CrHfO₆Sb [Pnc2, orthorhombic]; r2SCAN+U; density 7.36 g/cm³; energy above competing phases 46 meV/atom
copper nickel oxide (Cu₂NiO₄) [C2/c, monoclinic]; r2SCAN+U; density 6.11 g/cm³; energy above competing phases 143 meV/atom
VRuCu2 [P4/mmm]; r²SCAN; density 9.373 g/cm³; mean distance to the nearest neighbour 2.459 Å; lattice constant a 3.478 Å; lattice constant c 4.089 Å; mean distance from the Cu site to its 12 nearest neighbours 2.609 Å
zirconium germanide (ZrGe) [Fm3̄m, cubic]; r²SCAN; density 6.65 g/cm³; cohesive energy 5.64 eV/atom; states at Fermi level 0.198 per eV per atom
melt-quenched amorphous Ge₂₅Sb₂₄Se₃₃Te₁₈; r2SCAN+rVV10 (remark: a learned potential made the glass); density 5.276 g/cm³; Young's modulus 22.947 GPa; mean coordination 2.803; mean bond length 2.653 Å; formation energy -0.069 eV/atom
Co-Rh compound Co₇Rh [P6̄m2, hexagonal]; r²SCAN; density 9.59 g/cm³
Fe-Pd-Au compound FePd₆Au [C2/m, monoclinic]; r²SCAN; density 12.35 g/cm³; energy above competing phases 9 meV/atom; cohesive energy 4.21 eV/atom; states at Fermi level 0.67 per eV per atom
amorphous Si30Al28Y26Ta16 oxide; a learned potential; density 4.264 g/cm³; number density 74.376 atoms/nm³; mean coordination of the cations 5.046
titanium tantalum silicide (TiTa₃Si₂) [P2₁/m, monoclinic]; r²SCAN; density 11.06 g/cm³; energy above competing phases 24 meV/atom; cohesive energy 6.94 eV/atom; states at Fermi level 0.25 per eV per atom
copper chromium zirconium selenide (CuCrZrSe₄) [P4₁22, tetragonal]; r²SCAN; density 5.67 g/cm³; energy above competing phases 3 meV/atom; cohesive energy 4.34 eV/atom
Ti-Ta compound TiTa₈ [I4/mmm, tetragonal]; r²SCAN; density 15.38 g/cm³; energy above competing phases 38 meV/atom; cohesive energy 7.56 eV/atom; states at Fermi level 1.42 per eV per atom
melt-quenched amorphous 84.5ZnO-7In₂O₃-8.6SnO₂ (mol%); r2SCAN+rVV10 (remark: a learned potential made the glass); density 5.92 g/cm³
melt-quenched amorphous 37.9Al₂O₃-55.2HfO₂-6.9SrO (mol%); r2SCAN+rVV10 (remark: a learned potential made the glass); density 6.17 g/cm³
beryllium gallium aluminum telluride (BeGaAlTe₄) [I4̄, tetragonal]; r²SCAN; density 5.03 g/cm³; energy above competing phases 2 meV/atom; cohesive energy 3.24 eV/atom
thallium gallium oxide (TlGaO₃) [C2/m, monoclinic]; r2SCAN+rVV10; density 8.14 g/cm³; cohesive energy 4.23 eV/atom
yttrium iron carbide (Y₄Fe₃C₅) [C2/m, monoclinic]; r²SCAN; density 5.31 g/cm³
indium selenide (In₃Se₄) [P3̄m1, trigonal]; r2SCAN+rVV10; density 5.42 g/cm³; energy above competing phases 81 meV/atom; cohesive energy 3.27 eV/atom; states at Fermi level 0.46 per eV per atom
nickel beryllium silicide (Ni₂BeSi) [Fm3̄m, cubic]; GGA-PBEsol; density 6.57 g/cm³; energy above competing phases -29 meV/atom; states at Fermi level 0.41 per eV per atom
a-Fe₅₆Nb₁₆Si₁₆P₁₂; r²SCAN (remark: a learned potential made the glass); density 7.02 g/cm³
Ti-Ag-Hg compound TiAg₅Hg [P4/mmm, tetragonal]; r²SCAN; density 9.49 g/cm³; energy above competing phases 199 meV/atom; cohesive energy 2.62 eV/atom; states at Fermi level 0.41 per eV per atom
amorphous Si56Ca44 oxide; r2SCAN+rVV10 (remark: a learned potential made the glass); density 2.676 g/cm³; Young's modulus 63.215 GPa; mean coordination of the cations 4.877; mean bond length 2.030 Å; formation energy -3.165 eV/atom
hcp Al [P63/mmc]; r²SCAN; density 2.80 g/cm³; energy above competing phases 39 meV/atom; cohesive energy 3.55 eV/atom; states at Fermi level 0.39 per eV per atom; vs observed: Al (Fm-3m): density 2707 kg/m³ (293 K, 99.5% pure), cohesive energy 3.34 eV per atom (at 0 K)
manganese palladium chromium oxide (Mn₁₆PdCr₇O₃₂) [P1̄, triclinic]; HSE; density 5.07 g/cm³
bismuth titanium oxide (BiTi₈O₇) [Cmmm, orthorhombic]; r²SCAN; density 5.89 g/cm³; energy above competing phases 29 meV/atom; cohesive energy 6.18 eV/atom; states at Fermi level 0.44 per eV per atom